compound & space group & functional & result \\
\hline
SSeZr & Pmn2$_{1}$ & r2SCAN+D3(BJ)-ATM & conventional cell volume (Z = 4) 297.4 Å³ \\
Y3Sc3RhPbSi & P-6 & r2SCAN meta-GGA & unit cell volume 216.3 Å³; number of atoms in the cell 9 \\
CdZn3Se3Te & P3m1 & r2SCAN meta-GGA & volume of the conventional unit cell 204.7 Å³; number of formula units Z 1 \\
PTl & P2$_{1}$/c & r2SCAN+rVV10 & unit cell volume 424.5 Å³; number of atoms in the cell 16; volume per atom 26.53 Å³ \\
Ba$_{4}$CuPdSi$_{6}$ & Fmm2 & GGA-PBEsol & cell volume 1180 Å³; number of atoms in the cell 48; volume per atom 24.59 Å³ \\
Cu & - & DFT-LDA & volume of the conventional unit cell 43.65 Å³; number of atoms in the cell 4 \\
Al$_{5}$Ni & C2/m & r2SCAN meta-GGA & unit-cell volume (12 atoms) 174.1 Å³ \\
TlCeAgS3 & Cmcm & r2SCAN+rVV10 & unit-cell volume (Z = 4) 587.0 Å³ \\
LiLa2NbO6 & R3 & HSE06 hybrid DFT & volume of the conventional unit cell (hexagonal axes) 380.0 Å³; number of formula units Z 3 \\
Al$_{4}$CrFe & P1 & r2SCAN meta-GGA & unit cell volume 83.88 Å³; number of formula units Z 1 \\
Fe6CuGa & Fm-3m & r2SCAN meta-GGA & unit cell volume 382.7 Å³; number of atoms in the cell 32 \\
YCu2PS2 & I4/mmm & GGA-PBEsol & unit cell volume (Z = 2) 238.4 Å³ \\